## ScCuBaTeS2 (space group Cmcm)
DFT-r2SCAN results
band gap E_g neglecting spin-orbit coupling (r2SCAN): 0.48 eV